{"formula": "CrMo3", "sg": "Fm-3m", "case": "5 GPa", "xc": "LDA", "remark": "doubtful", "Fermi-surface average of v_F [10⁵ m/s]": 3.668}
{"formula": "GaNiTa4", "sg": "P4/mcc", "xc": "r2SCAN", "imaginary part of the interband dielectric function at 3 eV": 17, "imaginary part of the interband dielectric function at 5 eV": 11}